MACE-MPA-0 (machine-learned potential) predicts that K₂BiSbS₂Te₂ (Pm, #6) (1/1 superlattice) has an isotropic shear modulus μ (Hill approximation) of 12.45 GPa, a Hill Young's modulus E_H of 31.70 GPa, a largest normal-mode wavenumber at the simulation cell's Brillouin-zone center of 206.2 cm⁻¹, a Poisson's ratio (Hill) of 0.273, a polycrystalline longitudinal sound velocity of 2.913 km/s and a transverse sound velocity v_t of the polycrystalline aggregate of 1.629 km/s.
r2SCAN predicts that gold antimonide (Au₃Sb₂) (C2/c, #15) has an unscreened free-electron (Drude) plasma energy of 4.13 eV, a lowest of the three principal unscreened plasma energies of 3.79 eV, an energy of the lowest-lying plasmon of 10.68 eV, a localized surface plasmon resonance quality factor −ε_1/ε_2 at 633 nm of 0.22, a total solar absorptance of an opaque surface of 38 % and a visible light transmittance of a 10 nm film of 23 %.
r²SCAN+U gives Ba15Cu8ScO24 (P1) a formation energy per atom of -2.28 eV per atom.
r2SCAN predicts that the Fe-Pd-Ga compound FePd₆Ga (P4/mmm, #123) has a N(E_F) of 0.67 per eV per atom.
r2SCAN predicts that the Ag-Sn compound AgSn (P6₃/mmc, #194) has a Re ε_r at 633 nm wavelength of -30 and an imaginary part of the relative permittivity at 633 nm of 16.
r²SCAN+U predicts that zinc nickel oxide (Zn₁₀Ni₃O₁₆) (Pmn2₁, #31) has a K_0 of 157 GPa.
r2SCAN gives lanthanum gold silicide (LaAuSi₂) (Cmcm, #63) a shortest Si–Si bond length of 2.36 Å, a nearest-neighbour bond length d(Au–Si) of 2.55 Å and a nearest-neighbour bond length d(La–Si) of 3.17 Å.
r2SCAN predicts that the Hf-Nb-Zn compound Hf₃NbZn₈ (P3m1, #156) has a Hf 5d PDOS at E_F (states/eV/Hf atom) of 0.88, a Nb 4d PDOS at E_F (states/eV/Nb atom) of 1.36 and a Zn 3d PDOS at E_F (states/eV/Zn atom) of 0.015.
HSE06 predicts that Rb6ZnFeO5 (Cm) has a calculated smallest direct gap of 2.32 eV.
HSE06 gives antisite vanadium on the Mg sublattice in columbite-type MgV₂O₆ an E(3+/2+) - E_VBM of 1.54 eV, an E_CBM - E(3+/2+) of 2.02 eV, an E(2+/+) - E_VBM of 2.17 eV, an E_CBM - E(2+/+) of 1.39 eV, an E(+/-) - E_VBM of 2.34 eV and an E_CBM - E(+/-) of 1.22 eV.
r2SCAN predicts that the Hf-Zn-Ga compound Hf₂Zn₃Ga₃ (Pmmm, #47) has a bandgap calculated with spin–orbit coupling (SOC) of 0.00 eV.
r²SCAN+U predicts that lithium iron bromide (Li₂FeBr₄) (Cmmm, #65) has a one-dimensional r.m.s. amplitude of vibration of lithium atoms at 0 K of 0.114 Å, a one-dimensional r.m.s. amplitude of vibration of iron atoms at 0 K of 0.052 Å and a one-dimensional r.m.s. amplitude of vibration of bromine atoms at 0 K of 0.050 Å.
r²SCAN shifted to the HSE06 gap predicts that rubidium ruthenium oxide (Rb₄RuO₄) (C2/m, #12) has a calculated absorption onset energy minus bandgap of 0.06 eV, a direct absorption onset at α = 10 μm⁻¹ of 3.61 eV, a direct contribution to the absorption coefficient at 589 nm of 0.00 per μm and a theoretical maximum power conversion efficiency of a 0.5 μm thick solar cell from direct absorption of 6.7 %.
r2SCAN predicts that strontium tin iridium oxide (Sr₂SnIrO₆) (P2₁/c, #14) has a bulk modulus divided by modulus of rigidity of 2.46, a longitudinal speed of sound of 5.95 km/s, a sound velocity v_T (shear mode) of 3.06 km/s, a mean sound velocity v_m of 3.42 km/s, a Debye temperature T_D of 435 K and a lower limit of lattice thermal conductivity of 1.2 W m⁻¹ K⁻¹.
r²SCAN+rVV10 shifted to the HSE06 gap gives (NH4)2Mg3(HPO4)4·8H2O (P-1) a direct absorption onset at α = 1 μm⁻¹ of 8.07 eV, a calculated absorption onset energy minus bandgap of 0.94 eV, a direct absorption onset at α = 10 μm⁻¹ of 8.91 eV, a direct contribution to the absorption coefficient at 589 nm of 0.00 per μm and a theoretical maximum power conversion efficiency of a 0.5 μm thick solar cell from direct absorption of 0.0 %.
r²SCAN with HSE06 band edges gives the VN/BeTe(110) metal-semiconductor junction (remark: this method failed a lab check: a barrier's change between two contacts on one III–V crystal; this method failed a lab check: a barrier's change between two nitrides or other such compounds on Si or Ge) a Schottky barrier to the conduction band of 1.95 eV and a Schottky barrier to the valence band of 0.46 eV.